DFT results

I4/mcm CuAl2(110) on P63/mmc BN(0001)
functional: r2SCAN+rVV10
shortest distance across: 3.07 Å
interface dipole: 0.915 eV

Fm-3m Ir (110) deposited on P6_3mc AlN (11-20)
functional: r2SCAN+rVV10
shortest distance across: 2.07 Å
interface dipole: 0.808 eV

I4_1md NbP (001) deposited on F-43m GaAs (110)
functional: r2SCAN+rVV10
shortest distance across: 2.59 Å

P6_3/mmc Cr2AlC (10-10) deposited on C2/m BaBiO3 (010)
functional: r2SCAN+rVV10
shortest distance across: 1.62 Å
interface dipole: -0.160 eV

I4/mmm Pt2Si (100) deposited on P2_1/c HfO2 (111)
functional: r2SCAN+rVV10
shortest distance across: 1.71 Å
interface dipole: 0.905 eV

Fm-3m Ag (111) deposited on C2/c Lu2SiO5 (11-1)
functional: r2SCAN+rVV10
shortest distance across: 2.25 Å
interface dipole: 1.18 eV

Fm-3m Pt (110) deposited on Fd-3m Ge (111), fit 4
functional: r2SCAN+rVV10
shortest distance across: 2.34 Å
interface dipole: 0.596 eV

Fm-3m Au (100) deposited on I-42m Ag2ZnSnS4 (001)
functional: r2SCAN+rVV10
shortest distance across: 2.44 Å
interface dipole: 0.306 eV

P-6m2 MoP (10-11) deposited on Fm-3m SrS (100)
functional: r2SCAN+rVV10
shortest distance across: 2.63 Å
interface dipole: 2.05 eV

Pna21 ZnGeN2(010) on R-3c LaAlO3(01-12)
functional: r2SCAN+rVV10
shortest distance across: 1.83 Å

Pm-3m Ni3Si (110) deposited on R-3m CuAlO2 (01-12)
functional: r2SCAN+rVV10
shortest distance across: 2.02 Å
interface dipole: 0.65 eV

P4_2/mnm IrO2 (100) deposited on F-43m SiC (110)
functional: r2SCAN+rVV10
shortest distance across: 1.67 Å
interface dipole: 0.29 eV